First-principles data

Calculations on cubic YMg$_{3}$Hf$_{12}$C$_{4}$N$_{12}$ in Im$\bar{3}$m with r²SCAN yield a resistivity at 300 K of a square wire 8 nm wide in r2SCAN of 32.9 μΩ cm.

With r²SCAN, we obtain for orthorhombic Tc$_{9}$Ni in Amm2 a resistivity at 300 K of a square wire 8 nm wide in r2SCAN of 50.8 μΩ cm.